DFT results

compound & symmetry & method & remark & result \\
\hline
CoNiCu2 & R-3m & optB88-vdW & another spin order may be lower & net magnetic moment per f.u. 1.74 μB \\
Co2CrSi & Fm-3m & DFT (r2SCAN) & - & total magnetic moment 4.0 μB per formula unit \\
Na2CrO3 & Fddd & r²SCAN+U & - & net magnetic moment 0.00 μB/formula unit \\
CoPSiO & Pmc2_1 & DFT-PBEsol & another spin order may be lower & net magnetic moment 1.43 μB per formula unit \\
Fe3Co4Ni5 & Pmm2 & TPSS & another spin order may be lower & total spin moment 17.51 μB/formula unit \\
TaVPt2Se8 & P-1 & HISS & another spin order may be lower & total spin moment 2.00 μB per formula unit \\
Rb4U3NpO12 & I4/mmm & r²SCAN+U & - & net moment 0.00 μB/formula unit \\
Sr13Nd3Al8Ta8O48 & F-43m & DFT (r2SCAN) & 4f moments left out & net moment 2.21 μB/formula unit \\
MnNiAl2 & P4/mmm & r²SCAN+rVV10 & - & total spin moment 2.77 μB per formula unit \\
Cu7Ge & P-6m2 & DFT (r2SCAN) & - & magnetic moment 0.00 μB/formula unit \\
CaPd2CuAs & P4/nmm & r²SCAN+rVV10 & - & total spin moment 0.00 μB per formula unit \\
Ti2GaO & P6_3/mmc & r²SCAN+rVV10 & - & net magnetic moment 0.00 μB per formula unit \\
YInBr4 & I4_1/a & optB86b-vdW & - & magnetic moment 0.00 μB/formula unit \\
RbBa2Ni5Ge5 & P4/nmm & r²SCAN+rVV10 & - & net magnetic moment 0.00 μB per formula unit \\
MnClF & Pmmn & r²SCAN+rVV10 & - & total spin moment 0.00 μB/formula unit \\
Rb2ZrS2Cl2 & I4/mmm & DFT (r2SCAN) & - & total spin moment per formula unit 0.00 μB \\